First-principles data

Sr2Rh2Ir in #71 by DFT (r2SCAN) -> log moment slope with log volume 1.15, hydrostatic bulk modulus 85.7 GPa